Calculated properties

At the r2SCAN+rVV10 with HSE06 band edges level, P63/mmc MnSb(10-10) on P63/mmc SrCuAs(10-12) (remark: this method failed a lab check: a barrier's change between two metals on one substrate) shows an E_c − E_F at the interface of 0.56 eV and an E_F − E_v at the interface of -0.04 eV.
At the r²SCAN level, SrZn in Pm-3m shows an unscreened free-carrier plasma energy ħω_p of 5.07 eV, a lowest plasmon energy ħω_pl of 9.45 eV, a plasmonic quality factor −ε_1/ε_2 at 633 nm of 0.62, a solar absorptance of an opaque sample of 31 %, a luminous transmittance of a 10 nm thick film of 39 % and an interband ε_2 averaged over 800–2500 nm of 26.
According to TPSS, GaAl2BP4 in P3m1 has an atomic volume of 18.5 Å3/atom.
According to r²SCAN, Ni7IrZn4 in P-1, No. 2 has a Fermi-level DOS projected onto Ni 3d orbitals (per eV per Ni atom) of 0.92, a Fermi-level DOS projected onto Ir 5d orbitals (per eV per Ir atom) of 1.20 and a Fermi-level DOS projected onto Zn 3d orbitals (per eV per Zn atom) of 0.014.
According to r²SCAN, Sc4HfGa5 in P4/mmm, No. 123 has a free-carrier plasma frequency of 4.33 eV, an rms Fermi velocity ⟨v_F²⟩^(1/2) of 4.71 ×10⁵ m/s, a ρλ of 14.6 ×10⁻¹⁶ Ω m², a minimum plasma energy ħω_p of 3.32 eV, a maximum plasma energy ħω_p of 4.75 eV and a best-axis ρλ of 12.0 ×10⁻¹⁶ Ω m².
At the r²SCAN level, Y5MgIn4 in P4/mmm, No. 123 shows an imaginary part of the dielectric constant due to interband transitions at 0.5 eV of 14, an imaginary part of the dielectric constant due to interband transitions at 0.75 eV of 15, an imaginary part of the dielectric constant due to interband transitions at 1 eV of 41, an imaginary part of the dielectric constant due to interband transitions at 1.25 eV of 42, an imaginary part of the dielectric constant due to interband transitions at 1.5 eV of 35 and an imaginary part of the dielectric constant due to interband transitions at 2 eV of 24.
According to r²SCAN, the 189Os Mössbauer parameters of LiYb2OsO6 in P21/c, No. 14 has an Os IS (vs. 189Ir source) of -0.46 mm/s.
According to r²SCAN, LaY2Cu4Ga2 in C2/m, No. 12 has a Cu 3d orbital occupancy per atom of 9.7, a copper 3d band centre (filled states only, Fermi level at zero) of -3.35 eV, a Ga 4s orbital occupancy per atom of 1.2, a gallium 4s band centre (filled states only, Fermi level at zero) of -6.72 eV, a Ga 4p orbital occupancy per atom of 2.8 and a gallium 4p band centre (filled states only, Fermi level at zero) of -2.38 eV.
At the r2SCAN+rVV10 level, hexagonal Ta2GaC(0001)/hexagonal BN(0001) shows a closest atomic contact across the interface of 2.22 angstrom and an interfacial dipole shift of 1.60 eV.
According to r²SCAN, V3Fe in Pm-3n, No. 223 (-2.25% (001) biaxial strain, out-of-plane dimension fixed) has a frequency of the lowest Γ-point optical mode (negative values denote imaginary frequencies) of 188.9 cm⁻¹.
According to r2SCAN+SOC, electrons as charge carriers in Ga4GeSb2Te in I-42m, No. 121 (remark: The undoped crystal's own electrons and holes change the coefficient by 10 μV/K or more up to 10¹⁸ per cm³ at 600 K and up to 10¹⁹ at 900 K, and the second set's often at heavier doping and lower temperature too. Those values hang on the gap, and on giving electrons and holes the same relaxation time. r2SCAN usually makes a gap too narrow. HSE06 gives these bands a gap of 0.74 eV) has a maximum power factor divided by relaxation time at 300 K with a Seebeck coefficient magnitude of at least 100 μV/K of 4.2 ×10¹⁰ W/(m K² s), a maximum power factor divided by relaxation time at 600 K with a Seebeck coefficient magnitude of at least 100 μV/K of 18 ×10¹⁰ W/(m K² s) and a maximum power factor divided by relaxation time at 900 K with a Seebeck coefficient magnitude of at least 100 μV/K of 57 ×10¹⁰ W/(m K² s).
At the r²SCAN level, La2H5 in I41/amd shows a nearest-neighbour La–H distance of 2.40 angstrom and a closest H–H contact distance of 2.50 angstrom.